Simulation summary

tetragonal Mg3 Se4 Sn1 in P4/mmm, at the lattice parameters of Mg₃SnS₄ by HSE06 → minimum optical phonon frequency ω_min at the Γ point (imaginary modes negative) 48.84 cm-1
L21 ZrAu₂In by AM05 → minimum optical phonon frequency ω_min at the Γ point (imaginary modes negative) 84.65 cm-1
trigonal ordered Ba₀.₅Ca₀.₅ZnSi in P-3m1, at the lattice parameters of BaCaZn₂Ge₂ by r2SCAN → minimum optical phonon frequency ω_min at the Γ point (imaginary modes negative) 82.75 cm-1
cubic Cu1 In4 in Pm-3m by PBEsol → minimum optical phonon frequency ω_min at the Γ point (imaginary modes negative) -33.35 cm-1
cubic Cu3 V1 in Fm-3m by MACE-MPA-0 (machine-learned potential) → minimum optical phonon frequency ω_min at the Γ point (imaginary modes negative) 149.2 cm-1
zinc blende AlN, applied [001]–[110] shear of +3.6% by LDA → minimum optical phonon frequency ω_min at the Γ point (imaginary modes negative) 651.2 cm-1
cubic Al1 Pt3 in Pm-3m, -3.6% equibiaxial strain in (001), other strain components zero by MEAM (force field) → minimum optical phonon frequency ω_min at the Γ point (imaginary modes negative) 145.6 cm-1
tetragonal Ba1 Cu2 S2 in I4₁/amd by r2SCAN → minimum optical phonon frequency ω_min at the Γ point (imaginary modes negative) 31.50 cm-1, orientationally averaged electronic relative permittivity εr,∞ 5.363, orientationally averaged refractive index in the long-wavelength limit 2.316
orthorhombic C1 N2 Ru3 in Amm2, at the lattice parameters of Ta₃CN₂ by r2SCAN → minimum optical phonon frequency ω_min at the Γ point (imaginary modes negative) -176.8 cm-1
KBaHgSb in F-43m by PBEsol → minimum optical phonon frequency ω_min at the Γ point (imaginary modes negative) 44.50 cm-1, birefringence Δn (ne − no) 0.000
rhombohedral As1 B5 N2 P2 in R3m by PBEsol → minimum optical phonon frequency ω_min at the Γ point (imaginary modes negative) 129.8 cm-1
tetragonal Ag2 Ba1 O2 in I4₁/amd by PBEsol → minimum optical phonon frequency ω_min at the Γ point (imaginary modes negative) 31.61 cm-1
monoclinic As2 Au1 Ge1 in C2/m, biaxial ε∥ = -0.75%, (010) plane by r2SCAN → minimum optical phonon frequency ω_min at the Γ point (imaginary modes negative) 54.60 cm-1
monoclinic F6 Hf1 Mg1 in C2/m by SevenNet-0 (machine-learned potential) (remark: doubtful) → minimum optical phonon frequency ω_min at the Γ point (imaginary modes negative) 40.59 cm-1
rhombohedral Al3 Nb2 Zn1 in R-3m by HSE06 → minimum optical phonon frequency ω_min at the Γ point (imaginary modes negative) 117.3 cm-1
In4AlN5 in Imm2, +2.4% uniaxial strain along [010], other dimensions held by r2SCAN → minimum optical phonon frequency ω_min at the Γ point (imaginary modes negative) 82.99 cm-1
rhombohedral Ca1 H1 P1 Zn1 in R-3m by PBEsol → minimum optical phonon frequency ω_min at the Γ point (imaginary modes negative) 94.27 cm-1
tetragonal Ta4 V1 W1 in P4/mmm by r2SCAN → minimum optical phonon frequency ω_min at the Γ point (imaginary modes negative) 48.32 cm-1
monoclinic Li1 O6 Sc2 Ta1 in P2₁/c by MACE-MPA-0 (machine-learned potential) → minimum optical phonon frequency ω_min at the Γ point (imaginary modes negative) 46.47 cm-1
monoclinic O3 Sn1 Ti1 in P2₁/m, +2.4% equibiaxial strain in (010), other strain components zero by rVV10 → minimum optical phonon frequency ω_min at the Γ point (imaginary modes negative) 52.63 cm-1
tetragonal Pb1 S4 Sr3 in P4/mmm, at the lattice parameters of BaSr₃S₄ by HSE06 (remark: doubtful: two programs disagree under PBEsol) → minimum optical phonon frequency ω_min at the Γ point (imaginary modes negative) -71.65 cm-1
rhombohedral Na1 Pt2 Te3 in R-3m by HSE06 → minimum optical phonon frequency ω_min at the Γ point (imaginary modes negative) 52.84 cm-1
ZrAl3-type Pd₃In, +2% strain along the [001] axis, no transverse cell relaxation by HSE06 → minimum optical phonon frequency ω_min at the Γ point (imaginary modes negative) 94.19 cm-1
Sc2PBi in P63/mmc by r2SCAN → minimum optical phonon frequency ω_min at the Γ point (imaginary modes negative) 58.58 cm-1